First-principles data

At the DFT-PBEsol level, B3NP2 (Imm2, no. 44) shows a unit cell volume of 114.1 Å³ and a number of atoms in the cell of 12. According to PET-OMAD-S+D3(BJ) (machine-learned potential), WSeTe (P63mc, no. 186) has a volume of the conventional unit cell (6 atoms) of 124.4 Å³. At the DFT (LDA) level, LaNiSb (F-43m, no. 216) shows a volume of the conventional unit cell (12 atoms) of 270.2 Å³. At the SevenNet-0 (machine-learned potential) level, inverse perovskite lithium barium hydride shows a unit cell volume of 64.41 Å³, a number of atoms in the cell of 5 and a volume per atom of 12.88 Å³.